First-principles data

Calculations on MgCd4Se5 (space group R3m, No. 160) with r²SCAN yield a unit cell volume (hexagonal axes) of 849.8 Å³, a number of atoms in the cell of 30 and a volume per atom of 28.33 Å³. With rMS-RPBEl, we obtain for AuBe5-type ZrNi5 (space group F-43m, No. 216) a unit cell volume (Z = 4) of 295.0 Å³ and a volume per atom of 12.29 Å³.